DFT results

Task: estimate the r2SCAN with HSE06 band edges result for Ga on Ag's site in Ag2GaAlO4 (space group P-3m1) (in equilibrium with the phases into which the crystal would decompose) (remark: further charges may be stable).
Answer: defect formation energy E^f for a mid-gap Fermi level 3.71 eV

Task: estimate the r2SCAN+rVV10 with HSE06 band edges result for the As vacancy in MgHgSn2As4 (space group I-4) (at the defect's most favorable μ limit) (remark: further charges may be stable).
Answer: defect formation energy E^f for a mid-gap Fermi level 1.65 eV

Task: estimate the r2SCAN with HSE06 band edges result for a Dy dopant on a La site in LaY3O6 (space group C2) (Wyckoff position 2a at (0, 0, 0), chemical potentials most favourable to the defect) (remark: further charges may be stable).
Answer: defect formation energy E^f for a mid-gap Fermi level -0.07 eV

Q: What does r2SCAN with HSE06 band edges give for antisite As on the P sublattice in Be2Ge2AsP3 (space group C2) (Wyckoff 4c, x = 0.25, y = 0.26, z = 0.77, in the chemical potential limit that most favors the defect)?
A: The defect formation energy E^f for a mid-gap Fermi level is 0.05 eV.

Task: estimate the r2SCAN+rVV10 with HSE06 band edges result for Ag on In's site in AgInTeS (space group Cc) (in the growth that favours it most) (remark: further charges may be stable).
Answer: defect formation energy E^f for a mid-gap Fermi level 1.12 eV

Q: What does r2SCAN+rVV10 with HSE06 band edges give for a Li dopant on a Zn site in ZnInGeAs3 (space group Cm) (at the defect's most favorable μ limit)?
A: The defect formation energy E^f for a mid-gap Fermi level is 0.57 eV.

Task: estimate the r2SCAN with HSE06 band edges result for a P dopant on a S site in rocksalt CaS (space group Fm-3m) (at the defect's most favorable μ limit).
Answer: defect formation energy E^f for a mid-gap Fermi level 1.01 eV

Q: What does r2SCAN with HSE06 band edges give for a Zr dopant on a La site in orthorhombic LaLuO3 (at the defect's most favorable μ limit)?
A: The defect formation energy E^f for a mid-gap Fermi level is 0.43 eV.